At the DFT-r2SCAN level, orthorhombic LaAsTe (space group Pnma) shows an electron-phonon coupling λ with 0.1 electrons per atom in r2SCAN of 0.34, a logarithmic mean energy of the phonons that couple with 0.1 electrons per atom in r2SCAN of 10.3 meV, a superconducting temperature by anisotropic theory with 0.1 electrons per atom in r2SCAN of 0.3 K and a superconducting temperature with 0.1 electrons per atom in r2SCAN of 0.2 K.